| crystal | symmetry | case | method | remark | result |
|---|---|---|---|---|---|
| In2Al3P4Sb | No. 44 | - | WC | - | calculated bandgap energy 0.97 eV |
| I4/mmm WSi2(001) on I4/mmm MoSi2(001), fit 3 | - | - | r2SCAN+rVV10 | - | separation work 3.21 J/m²; shortest nearest-neighbor distance across the interface 2.20 Å; contact potential 0.0112 eV |
| Sr3SbBO3 | No. 194 | H interstitial | r2SCAN with HSE06 band edges | - | number of unpaired electrons per defect of charge +1 0.00; number of unpaired electrons per defect of charge 0 1; number of unpaired electrons per defect of charge -1 0.00 |
| a-Al0.75Si0.16Y0.09O0.81N0.52 | - | - | r2SCAN+rVV10 | a learned potential made the glass | glass-limit thermal conductivity at 300 K from Cahill's formula 1.4 W m-1 K-1; high-temperature minimum thermal conductivity (Cahill model) 1.9 W m-1 K-1; longitudinal sound velocity vl 8.19 km/s; transverse sound velocity vt 4.55 km/s |
| Sn2P2S6 | No. 148 | - | hybrid DFT (HSE06) | - | calculated minimum direct band gap 2.38 eV; calculated band gap including spin-orbit coupling 2.07 eV; calculated minimum direct band gap with spin-orbit coupling 2.35 eV |
| LuTiO3 perovskite | - | - | r2SCAN+U | - | root mean square displacement (RMSD) of Lu along the crystallographic a axis at 298 K 0.062 Å; r.m.s. amplitude of vibration of lutetium parallel to the b axis at 298 K 0.079 Å; rms vibrational amplitude of lutetium in the c direction at 298 K 0.071 Å; root mean square displacement (RMSD) of Ti along the crystallographic a axis at 298 K 0.059 Å; r.m.s. amplitude of vibration of titanium parallel to the b axis at 298 K 0.062 Å; rms vibrational amplitude of titanium in the c direction at 298 K 0.060 Å |
| CrTiSbO6 | No. 102 | 300 K | r2SCAN+U | - | a-axis lattice thermal conductivity of a single 100 nm grain 11 W m-1 K-1; κL ∥ b (within one 100 nm grain) 11 W m-1 K-1; c-axis lattice thermal conductivity of a single 100 nm grain 11 W m-1 K-1 |
| Nb3WSe8 | No. 8 | - | r2SCAN+rVV10 | - | partial DOS of Nb 4d states at EF per eV and Nb atom 0.34; partial DOS of W 5d states at EF per eV and W atom 0.38; partial DOS of Se 4p states at EF per eV and Se atom 0.047 |
| Mg3CdZn2O6 | No. 156 | - | DFT (r2SCAN) | - | lowest zone-centre optic mode frequency (negative when imaginary) 41.42 cm⁻¹; average κL at 300 K 16.54 W m-1 K-1; lattice thermal conductivity κ⊥ (normal to c) at 300 K 22.85 W m-1 K-1; directionally averaged lattice thermal conductivity at 300 K without isotope scattering 17.71 W m-1 K-1 |
| Ba2MgZnAs4 | I-4m2 | - | PET-MAD-S 1.6 (machine-learned potential) | - | ΔHf -0.95 eV/atom |
| LaYAg2 | No. 225 | Pt atom occupying an Ag lattice site, 1 in every 16 substituted | hybrid DFT (HSE06) | - | substitutional energy -2.06 eV |
| Sr3CaGa2 | No. 71 | - | DFT (r2SCAN) | - | plasma frequency 2.20 eV; Fermi-surface rms average of vF 3.26 ×10⁵ m/s; bulk resistivity × electron mean free path 38.8 ×10⁻¹⁶ Ω m²; minimum plasma energy ħω_p 0.70 eV; ωp,max 2.83 eV; product of resistivity and electron mean free path along the most favourable axis 24.7 ×10⁻¹⁶ Ω m² |
| NdCrOS2 | No. 12 | - | DFT (r2SCAN) | - | Nd root mean square displacement (1D RMSD) at 0 K 0.033 Å; Cr root mean square displacement (1D RMSD) at 0 K 0.040 Å; O root mean square displacement (1D RMSD) at 0 K 0.053 Å; S root mean square displacement (1D RMSD) at 0 K 0.048 Å |
| CsLiF2 | No. 15 | - | DFT (r2SCAN) | without LO-TO splitting | highest-frequency Γ mode without LO–TO splitting 584 cm⁻¹ |
| HgTiTeO6 | No. 163 | - | DFT (r2SCAN) | - | atomic volume 12.7 A^3/atom |
| MnPt3O8 | No. 10 | - | Boltzmann equation in r2SCAN | without scattering by spins | ratio of κL in the most conductive direction to that in the least conductive at 300 K (Boltzmann transport, r²SCAN) 3.69; lattice contribution to the thermal conductivity along the least conducting axis at 300 K, calculated by solving the BTE with the r²SCAN functional 15.49 W m-1 K-1; isotropic average of the lattice thermal conductivity at 300 K at the r2SCAN level 32.5 W m-1 K-1 |
| WSnS4 | No. 8 | - | HSE06+D3(BJ) | - | calculated bandgap energy 0.00 eV |
| antiperovskite Sr3SnO | - | (001) biaxial strain, ε = +1.2% | DFT (PBEsol) | - | atomic volume 26.9 A^3/atom |
| CdZn2O3 | No. 9 | n-type conduction | r2SCAN+SOC | The undoped crystal's own electrons and holes change the coefficient by 10 μV/K or more up to 10¹⁸ per cm³ at 900 K, and the second set's often at heavier doping and lower temperature too. Those values hang on the gap, and on giving electrons and holes the same relaxation time. r2SCAN usually makes a gap too narrow. HSE06 gives these bands a gap of 1.72 eV | Seebeck coefficient (1e+18 cm⁻³ doping, 900 K) -249 uV/K; Seebeck coefficient (1e+19 cm⁻³ doping, 900 K) -200 uV/K; Seebeck coefficient (1e+20 cm⁻³ doping, 900 K) -80 uV/K |
| PdAuAl4 | No. 123 | - | optB88-vdW | - | average DOS within approximately ±0.2 eV of the Fermi level 0.349 states/eV per atom |
| Sr6YCr(BO3)6 | R-3 | - | r2SCAN+U shifted to the HSE06 gap | - | real part of the refractive index at 589 nm with the electric field perpendicular to c 1.74; c-axis refractive index at 589 nm 1.76 |
| ScTiSnN | No. 186 | - | DFT (r2SCAN) | - | 11 component of the elastic stiffness tensor in Voigt notation 247 GPa; 12 component of the elastic stiffness tensor in Voigt notation 82.1 GPa; 13 component of the elastic stiffness tensor in Voigt notation 70.5 GPa; 33 component of the elastic stiffness tensor in Voigt notation 267 GPa; 44 component of the elastic stiffness tensor in Voigt notation 88.7 GPa |
| NbMnSi | No. 129 | - | DFT (r2SCAN) | - | Mn–Si nearest-neighbor distance 2.41 Å; Nb–Si nearest-neighbor distance 2.63 Å |
| RbSbBrF3 | P-1 | interstitial Br | r2SCAN with HSE06 band edges | - | number of unpaired electrons per defect of charge +1 0.00; number of unpaired electrons per defect of charge 0 1; number of unpaired electrons per defect of charge -1 0.00 |
| Sr2Au2Ga | No. 15 | - | DFT (r2SCAN) | - | worst-axis ρ0λ 24.6 ×10⁻¹⁶ Ω m² |
| KLi4NbO5 | No. 2 | - | DFT (r2SCAN) | - | root mean square displacement (RMSD) of Nb along the crystallographic a axis at 298 K 0.060 Å; r.m.s. amplitude of vibration of niobium parallel to the b axis at 298 K 0.067 Å; rms vibrational amplitude of niobium in the c direction at 298 K 0.070 Å; root mean square displacement (RMSD) of O along the crystallographic a axis at 298 K 0.087 Å; r.m.s. amplitude of vibration of oxygen parallel to the b axis at 298 K 0.088 Å; rms vibrational amplitude of oxygen in the c direction at 298 K 0.091 Å |
| Co4MnSe8 | No. 216 | 300 K | DFT (r2SCAN) | - | phonon frequency below which 50% of the heat is carried 42 cm⁻¹; phonon frequency below which 90% of the heat is carried 90 cm⁻¹ |
| IrPS3Se | No. 12 | 2D slab, 2L | r2SCAN+D3(BJ) | - | cleavage energy 0.35 J/m² |
| Sr8Mn2FeN8 | No. 12 | - | DFT (r2SCAN) | - | current spin polarization 100 % |
| KCeCr2O8 | No. 164 | - | r2SCAN+U | - | atomic volume 18.5 A^3/atom |
| TiNbMn2 | No. 123 | - | DFT (r2SCAN) | - | spontaneous magnetization 0.13 T; P(EF) -45 % |
| MgLa2ZrO6 | No. 148 | at the lattice parameters of MgLa2TiO6 | MACE-MPA-0 (machine-learned potential) | - | lowest zone-centre optic mode frequency (negative when imaginary) -52.32 cm⁻¹ |